Calculated properties

r²SCAN gives Cd2Hg2ZnSTe4 (Cm) a density of 6.454 g/cm³, a mean distance to the nearest neighbour of 2.651 Å, a lattice constant a of 14.82 Å, a lattice constant b of 4.491 Å, a lattice constant c of 10.95 Å and a β of the conventional cell of 119.4 °.
r²SCAN predicts that V6GeSi (Pm-3) (no spin) has a density of 6.48 g/cm³, a cohesive energy of 5.02 eV/atom and a states at Fermi level of 1.697 per eV per atom.